DFT results

## SrGa2(SeO3)4 (P-1)
r2SCAN results
ratio of bulk modulus to shear modulus: 1.82
longitudinal wave velocity: 4.78 km/s
shear-wave speed cs: 2.69 km/s
Debye velocity: 3.00 km/s
Debye temp.: 372 K
minimum phonon thermal conductivity: 0.98 W m-1 K-1

## ZnRhSnS4 (Imma)
r2SCAN results
remark: metallic, and in good metals electrons carry most of the heat
ratio of bulk modulus to shear modulus: 2.78
longitudinal wave velocity: 4.98 km/s
shear-wave speed cs: 2.46 km/s
Debye velocity: 2.76 km/s
Debye temp.: 305 K
minimum phonon thermal conductivity: 0.76 W m-1 K-1

## Na2PbO2 (sodium plumbite) (Pbcn)
r2SCAN results
ratio of bulk modulus to shear modulus: 2.14
longitudinal wave velocity: 3.15 km/s
shear-wave speed cs: 1.69 km/s
Debye velocity: 1.89 km/s
Debye temp.: 217 K
minimum phonon thermal conductivity: 0.54 W m-1 K-1

## ThCoSb (F-43m)
r2SCAN results
ratio of bulk modulus to shear modulus: 2.28
longitudinal wave velocity: 4.31 km/s
shear-wave speed cs: 2.26 km/s
Debye velocity: 2.53 km/s
Debye temp.: 266 K
minimum phonon thermal conductivity: 0.61 W m-1 K-1

## NbRu3 (P6_3/mmc)
r2SCAN results
remark: metallic, and in good metals electrons carry most of the heat
ratio of bulk modulus to shear modulus: 3.10
longitudinal wave velocity: 6.02 km/s
shear-wave speed cs: 2.86 km/s
Debye velocity: 3.21 km/s
Debye temp.: 392 K
minimum phonon thermal conductivity: 1.1 W m-1 K-1

## Sr2YAu4Ga3 (P-4m2)
r2SCAN results
remark: metallic, and in good metals electrons carry most of the heat
ratio of bulk modulus to shear modulus: 3.27
longitudinal wave velocity: 3.32 km/s
shear-wave speed cs: 1.55 km/s
Debye velocity: 1.74 km/s
Debye temp.: 182 K
minimum phonon thermal conductivity: 0.44 W m-1 K-1

## Zn2VO4 (Imma)
r2SCAN+U results
ratio of bulk modulus to shear modulus: 2.90
longitudinal wave velocity: 6.93 km/s
shear-wave speed cs: 3.37 km/s
Debye velocity: 3.78 km/s
Debye temp.: 513 K
minimum phonon thermal conductivity: 1.6 W m-1 K-1

## Mg3ZrRh2 (Amm2)
r2SCAN results
remark: metallic, and in good metals electrons carry most of the heat
ratio of bulk modulus to shear modulus: 1.76
longitudinal wave velocity: 4.96 km/s
shear-wave speed cs: 2.82 km/s
Debye velocity: 3.14 km/s
Debye temp.: 356 K
minimum phonon thermal conductivity: 0.86 W m-1 K-1

## Zn2P2S6 (zinc hexathiohypodiphosphate) (R-3)
r2SCAN+rVV10 results
ratio of bulk modulus to shear modulus: 1.78
longitudinal wave velocity: 4.41 km/s
shear-wave speed cs: 2.50 km/s
Debye velocity: 2.78 km/s
Debye temp.: 306 K
minimum phonon thermal conductivity: 0.72 W m-1 K-1

## Zr2Ti3Ni2 (C2/m)
r2SCAN results
remark: metallic, and in good metals electrons carry most of the heat
ratio of bulk modulus to shear modulus: 3.24
longitudinal wave velocity: 5.43 km/s
shear-wave speed cs: 2.54 km/s
Debye velocity: 2.86 km/s
Debye temp.: 331 K
minimum phonon thermal conductivity: 0.88 W m-1 K-1

## GaZr4N3 (P6_3/mmc)
r2SCAN results
remark: metallic, and in good metals electrons carry most of the heat
ratio of bulk modulus to shear modulus: 1.62
longitudinal wave velocity: 7.09 km/s
shear-wave speed cs: 4.13 km/s
Debye velocity: 4.58 km/s
Debye temp.: 565 K
minimum phonon thermal conductivity: 1.5 W m-1 K-1

## HfZrMnCu (F-43m)
r2SCAN results
remark: metallic, and in good metals electrons carry most of the heat
ratio of bulk modulus to shear modulus: 2.78
longitudinal wave velocity: 4.77 km/s
shear-wave speed cs: 2.35 km/s
Debye velocity: 2.64 km/s
Debye temp.: 310 K
minimum phonon thermal conductivity: 0.82 W m-1 K-1

## Cu2PtF6 (C2/c)
r2SCAN+rVV10 results
ratio of bulk modulus to shear modulus: 3.22
longitudinal wave velocity: 3.69 km/s
shear-wave speed cs: 1.73 km/s
Debye velocity: 1.95 km/s
Debye temp.: 251 K
minimum phonon thermal conductivity: 0.74 W m-1 K-1

## RbSn2(PO4)3 (R-3)
r2SCAN results
ratio of bulk modulus to shear modulus: 1.13
longitudinal wave velocity: 5.65 km/s
shear-wave speed cs: 3.60 km/s
Debye velocity: 3.96 km/s
Debye temp.: 496 K
minimum phonon thermal conductivity: 1.3 W m-1 K-1

## C26H28O2S4 (P-1)
r2SCAN+rVV10 results
ratio of bulk modulus to shear modulus: 2.13
longitudinal wave velocity: 3.82 km/s
shear-wave speed cs: 2.05 km/s
Debye velocity: 2.29 km/s
Debye temp.: 324 K
minimum phonon thermal conductivity: 0.99 W m-1 K-1

## KAgCO3 (Ibca)
r2SCAN results
ratio of bulk modulus to shear modulus: 2.28
longitudinal wave velocity: 3.96 km/s
shear-wave speed cs: 2.08 km/s
Debye velocity: 2.33 km/s
Debye temp.: 285 K
minimum phonon thermal conductivity: 0.77 W m-1 K-1